Computed values

| compound | symmetry | case | theory | remark | result |
|---|---|---|---|---|---|
| amorphous Ge0.14Se0.36S0.5 | - | - | r2SCAN+rVV10 | a learned potential made the glass | high-frequency relative permittivity (ε∞) 5.45; static dielectric constant (electronic + ionic) 6.63 |
| Ca2MnN3 | C2/c, monoclinic | 300 K | r²SCAN | - | κ_lat (a axis) 2.1 W/m·K; b-axis lattice thermal conductivity 2.4 W/m·K; lattice thermal conductivity along the c axis 2.4 W/m·K |